Computed values

Q: What does DFT (r2SCAN) give for Rb2CdSnS4 in C2/c, #15?
A: The bulk modulus is 25 GPa.

Q: What does DFT (r2SCAN) give for Pb2AlTaO6 in Fm-3m, #225?
A: The lowest optical phonon at the zone centre (negative if imaginary) is 28.92 cm⁻¹.

Task: estimate the r2SCAN+rVV10 result for amorphous Si86Y14 oxide (remark: a learned potential made the glass).
Answer: density 2.705 g/cm³, Young's modulus 72.688 GPa, mean coordination of the cations 4.271, mean bond length 1.750 Å and formation energy -3.069 eV/atom

Task: estimate the r2SCAN+U+rVV10 result for NaPbMnBr5 in C2/c, #15.
Answer: energy of formation -1.23 eV per atom